Simulation summary

With LAK, we obtain for GaBr3 in P2_1/c, monoclinic a cell volume (Z = 4) of 525.8 Å³.
With OFR2, we obtain for USi3 in Pm-3m a cell volume (4 atoms) of 63.76 Å³ and a volume per atom of 15.94 Å³.
With HSE06 hybrid DFT, we obtain for LiSH in Ama2, orthorhombic a cell volume of 189.0 Å³, a number of atoms in the cell of 12 and a volume per atom of 15.75 Å³.
With OFR2, we obtain for Ti2PtNiAl2 in P-6m2 a cell volume (6 atoms) of 86.48 Å³ and a volume per atom of 14.41 Å³.
Calculations on HfSi in P6_3/mmc, hexagonal with r2SCAN meta-GGA yield a cell volume (Z = 2) of 94.80 Å³.
With r2SCAN meta-GGA, we obtain for Dy2RhAu in Fm-3m a cell volume (16 atoms) of 339.8 Å³.
Calculations on PtPdS4Cl4 in P-1, triclinic with HSE06+D3(BJ) yield a cell volume of 199.9 Å³ and a number of atoms in the cell of 10.
Calculations on Rh8YLuB8 in P-4m2, tetragonal with r2SCAN meta-GGA yield a cell volume of 207.5 Å³ and a number of atoms in the cell of 18.
With PBE+D3(BJ), we obtain for MoSTe in R3m, rhombohedral a cell volume (hexagonal axes) of 183.4 Å³, a number of formula units Z of 3 and a volume per atom of 20.38 Å³.
Calculations on NiGe in P6/mmm, hexagonal with PET-OMat-S (machine-learned potential) yield a cell volume of 86.13 Å³ and a number of atoms in the cell of 6.
Calculations on β-MnS in F-43m with r2SCAN+rVV10 yield a cell volume (Z = 4) of 167.7 Å³ and a volume per atom of 20.96 Å³.
With DFT (PBEsol), we obtain for Ni2PdPt in R3m, rhombohedral a cell volume (hexagonal axes, 12 atoms) of 154.4 Å³ and a volume per atom of 12.87 Å³.
Calculations on ZrNiO3 in R-3, rhombohedral with DFT (PBEsol) yield a cell volume (hexagonal axes) of 333.1 Å³ and a number of formula units Z of 6.
With DFT (PBEsol), we obtain for Pb2CGe in R3m, rhombohedral a cell volume (hexagonal axes, 24 atoms) of 591.7 Å³ and a volume per atom of 24.66 Å³.
With r2SCAN meta-GGA, we obtain for Al2CuCoRu2Ti2 in I-4, tetragonal a cell volume of 426.7 Å³, a number of formula units Z of 4 and a volume per atom of 13.33 Å³.
Calculations on Na2B2ZrO6 in R-3m, rhombohedral with optB88-vdW yield a cell volume (hexagonal axes, 33 atoms) of 387.0 Å³.
With r2SCAN+D3(BJ), we obtain for Ti3S2Se4 in P3m1, trigonal a cell volume (9 atoms) of 188.1 Å³.
Calculations on CuPt2Mo in Pmmm, orthorhombic with r2SCAN meta-GGA yield a cell volume of 57.47 Å³, a number of atoms in the cell of 4 and a volume per atom of 14.37 Å³.
Calculations on Li2NaAs in P6_3/mmc, hexagonal with r2SCAN meta-GGA yield a cell volume of 155.0 Å³ and a number of formula units Z of 2.
With DFT (PBE), we obtain for GaInAsSb in R3m, rhombohedral a cell volume (hexagonal axes) of 361.1 Å³ and a number of formula units Z of 3.
Calculations on Sc2GeSb2S7 in P-3m1, trigonal with DFT-LDA yield a cell volume of 252.2 Å³ and a number of atoms in the cell of 12.
Calculations on RuFeP in Pnma, orthorhombic with r2SCAN meta-GGA yield a cell volume of 141.6 Å³, a number of atoms in the cell of 12 and a volume per atom of 11.80 Å³.
With r2SCAN meta-GGA, we obtain for Ti4AgS8 in F-43m, cubic a cell volume (52 atoms) of 1039 Å³.
Calculations on InTi2C MAX phase with BLYP yield a cell volume (8 atoms) of 126.6 Å³.
With HSE06 hybrid DFT, we obtain for CuZn2AlS4 in I-42m a cell volume (Z = 2) of 309.0 Å³.
With MACE-MPA-0 (machine-learned potential), we obtain for CuCaOS in Pmmm, orthorhombic a cell volume (4 atoms) of 66.87 Å³.
With PET-OMat-S (machine-learned potential), we obtain for MgHgS2 in Pna21 a cell volume of 398.7 Å³ and a number of atoms in the cell of 16.
Calculations on AlSc2Mg in Fm-3m, cubic with DFT-LDA yield a cell volume of 313.3 Å³ and a number of formula units Z of 4.
Calculations on Sn13Ca3 in Amm2, orthorhombic with r2SCAN meta-GGA yield a cell volume of 880.0 Å³ and a number of atoms in the cell of 32.
With DFT (PBEsol), we obtain for Al3In2P4Sb in Cm, monoclinic a cell volume (20 atoms) of 475.7 Å³.
Calculations on BaZnH4 in F-43m with r2SCAN meta-GGA yield a cell volume (Z = 4) of 351.8 Å³ and a volume per atom of 14.66 Å³.
With DFT (PBEsol), we obtain for Cu3Ni in R-3m, rhombohedral a cell volume (hexagonal axes, Z = 3) of 132.5 Å³ and a volume per atom of 11.05 Å³.